Calculations on wurtzite AlN (P63mc) (+2% biaxial strain in the (0001) plane) with DFT (PBEsol) yield a strain normal to the (0001) plane of -1.308 %.
Calculations on wurtzite magnesium selenide (P6₃mc) (-1% biaxial strain in the (0001) plane) with DFT (PBEsol) yield a strain normal to the (0001) plane of 1.026 %.
With DFT (PBEsol), we obtain for ScGaN2 (R-3m) (+1% biaxial strain in the (0001) plane) a strain normal to the (0001) plane of -0.479 %.
Calculations on Ge₂STe (R3m) (+1.5% biaxial strain in the (0001) plane) with rev-vdW-DF2 yield a strain normal to the (0001) plane of -1.760 %.